Q: What does r2SCAN, quasi-harmonic to first order, at constant pressure, with the electrons' part, if any give for ZnScGaS4 (I-4)?
A: The CP (r²SCAN, T = 300 K) is 156.8 J/(mol K).